Computed values

We ran r2SCAN+D3 on RhBi2S4Br (No. 12) and found that its unit cell volume (16 atoms) is 381.6 Å³.

We ran TM on ZnSr2BaSi2O8 (No. 164) and found that its cell volume is 184.5 Å³ and its number of atoms in the cell is 14.

We ran HSE on InGaTe3 (Cc) and found that its volume of the unit cell is 697.0 Å³, its number of formula units Z is 4 and its volume per atom is 34.85 Å³.

We ran r2SCAN+rVV10 on Yb3NaN (No. 194) and found that its unit-cell volume (Z = 2) is 270.4 Å³.

We ran r²SCAN on Yb2LiCl5 (No. 15) and found that its cell volume V (Z = 4) is 697.0 Å³.

We ran r²SCAN on PtPd4Ni (No. 12) and found that its cell volume (Z = 2) is 173.8 Å³ and its volume per atom is 14.48 Å³.

When InMo2C (No. 160) is calculated with PET-MAD-S 1.6 (machine-learned potential), the cell volume V (hexagonal axes, Z = 3) is 176.7 Å³ and the volume per atom is 14.72 Å³.

We ran r2SCAN+rVV10 on CmTeI (No. 59) and found that its unit-cell volume is 238.3 Å³ and its number of atoms in the cell is 6.

When RhBa4S (No. 12) is calculated with r2SCAN+rVV10, the volume of the conventional unit cell (12 atoms) is 537.4 Å³ and the volume per atom is 44.78 Å³.

When Zn2MgS3 (No. 36) is calculated with r2SCAN+rVV10, the unit-cell volume is 489.4 Å³ and the number of formula units Z is 4.

When Cs2YAsSe (P-6m2) is calculated with SevenNet-l3i5+D3(BJ) (machine-learned potential), the unit cell volume is 219.9 Å³ and the number of formula units Z is 1.

We ran PET-OMAD-S+D3(BJ) (machine-learned potential) on Zn2SnMgO4 (No. 25) and found that its cell volume (8 atoms) is 104.4 Å³.